Calculated properties

Task: estimate the r2SCAN meta-GGA result for CaFeB₄ [Pbam].
Answer: unit cell volume (24 atoms) 225.8 Å³

Q: What does r2SCAN+rVV10 give for Rh₂Pd₆ZnIn₇ [Fd-3m]?
A: The unit cell volume (Z = 8) is 2122 Å³ and the volume per atom is 16.58 Å³.

Q: What does r2SCAN meta-GGA give for Y₃IrPt₂In₃ [P-62m]?
A: The conventional cell volume (Z = 1) is 194.5 Å³.

Q: What does SevenNet-0 (machine-learned potential) give for Cu₂NiSn [Amm2]?
A: The unit cell volume (16 atoms) is 220.9 Å³.

Q: What does rVV10 give for VPtS₃Te [P3m1]?
A: The cell volume is 128.6 Å³, the number of formula units Z is 1 and the volume per atom is 21.44 Å³.

Q: What does r2SCAN meta-GGA give for Ti₃BN [P2₁/m]?
A: The conventional cell volume (Z = 4) is 234.8 Å³ and the volume per atom is 11.74 Å³.

Task: estimate the revTPSS result for La₂Ga₆Al [P-3m1].
Answer: cell volume 179.9 Å³ and number of formula units Z 1

Task: estimate the BLYP result for Mg₂SnP₂ [P-4m2].
Answer: cell volume V (5 atoms) 115.8 Å³ and volume per atom 23.15 Å³

Task: estimate the GGA-PBE result for SrCa [P4/mmm].
Answer: unit cell volume 97.46 Å³ and number of formula units Z 1

Q: What does HSE06 hybrid DFT give for CaSb2O6 [Pbcn]?
A: The conventional cell volume is 456.8 Å³ and the number of atoms in the cell is 36.

Q: What does GGA-PBEsol give for CoFe3N4 [Fmm2]?
A: The unit cell volume (32 atoms) is 293.9 Å³.

Q: What does r2SCAN meta-GGA give for La4Zn4As3P [Imm2]?
A: The unit cell volume is 531.1 Å³ and the number of formula units Z is 2.

Task: estimate the r2SCAN meta-GGA result for BiP₂O₇ [P2₁].
Answer: conventional cell volume (Z = 2) 303.4 Å³

Task: estimate the r2SCAN meta-GGA result for Cu₁₂AuO₄(PO₄)₃ [Cm].
Answer: unit cell volume 766.7 Å³ and number of formula units Z 2

Task: estimate the GGA-PBE result for ordered Sn₁.₅Ge₀.₅C [I-4m2].
Answer: cell volume (12 atoms) 244.0 Å³ and volume per atom 20.33 Å³

Q: What does PET-MAD-S 1.6 (machine-learned potential) give for TiNbCGe [R3m]?
A: The unit cell volume (hexagonal axes, Z = 3) is 166.4 Å³.